Computed values

C24H20FeN10O2 in P-1 was studied in r2SCAN+rVV10, where its calculated band gap equals 0.7 eV. Within HSE12, FeCo3Pd in P1 (P1 order) is found to have a calculated band gap of 0.0 eV. KInTe2O6 in Pnma (r²SCAN-relaxed geometry) was studied in G0W0 from r2SCAN, where its calculated band gap equals 5.0 eV. VP2O7 in P-1 was studied in HSE06, where its calculated band gap equals 2.9 eV. Within HSE06, Ga2Se2S in I41md is found to have a calculated band gap of 2.8 eV. Within LAK, ZnBeGe2N4 in I-42m is found to have a calculated band gap of 3.2 eV. Within HSE06, the (3 1 1) face of copper germanide in Pm-3m (6.6 Å slab) is found to have a calculated band gap of 0.0 eV. Within r2SCAN, SiPdGe in P-62m is found to have a calculated band gap of 0.0 eV. Within HSE06, Cs2In2(Te4O10)(TeO3)2 in P-1 is found to have a calculated band gap of 4.4 eV. BeLiKH4 in P21/m was studied in HSE06, where its calculated band gap equals 6.2 eV. Within HSE06, In3GaO6 in R-3 is found to have a calculated band gap of 3.0 eV. Zn6Au3Ir in P21/m was studied in r2SCAN, where its calculated band gap equals 0.0 eV. ordered HgAs1.5P0.5 in Pc was studied in HSE06, where its calculated band gap equals 1.1 eV. Within r2SCAN, Ga2Sc4CN in P-3m1 is found to have a calculated band gap of 0.0 eV. Within SCAN+rVV10, Bi2CaCu2Na2 in R-3m is found to have a calculated band gap of 0.0 eV. Within PBEsol, In3Ir2Sc3 in P-62m is found to have a calculated band gap of 0.0 eV. Within HSE06, PdY3Te2 in C2/m is found to have a calculated band gap of 0.0 eV. Within B3LYP, Hg2SO4 in P2/c is found to have a calculated band gap of 3.6 eV. 2H-SnS2 in P-3m1 (on the r2SCAN+rVV10 structure) was studied in HISS, where its calculated band gap equals 2.7 eV. Experimentally, SnS2 (P-3m1) has a band gap of 2.1 eV (berndtite). Within GW (G0W0 from r2SCAN), BeZnTe2 in Pmn21 is found to have a calculated band gap of 3.0 eV. neodymium pentaphosphate in P21/c was studied in HSE06 (remark: 4f levels left out), where its calculated band gap equals 7.5 eV. CaMg2Ga2N4 in P42/m was studied in HSE06, where its calculated band gap equals 2.7 eV. Cu3InO6 in Cmmm was studied in r2SCAN+U, where its calculated band gap equals 0.7 eV. Within HSE06, CaV2(P2O7)2 in P-1 is found to have a calculated band gap of 3.1 eV. Within HSE06, YbMnCoGe2 in I-4m2 is found to have a calculated band gap of 0.0 eV. CaZn2F6 in P-31m was studied in HSE06, where its calculated band gap equals 7.3 eV. Within r2SCAN, InNb3C in Cmcm is found to have a calculated band gap of 0.0 eV. Ta3Ni4K3O17 in P3m1 was studied in HSE06, where its calculated band gap equals 1.6 eV. GaZnTiZr in I-4m2 was studied in HSE03+SOC, where its calculated band gap equals 0.0 eV. BiLiF4 in I41/amd was studied in HSE12s, where its calculated band gap equals 6.3 eV. MnCr2O8 in P-3 was studied in HSE06+D3, where its calculated band gap equals 2.9 eV. The (1 1 0) face of PtMo4Ta5 in P4/mmm (9.1 Å slab) was studied in HSE06, where its calculated band gap equals 0.0 eV.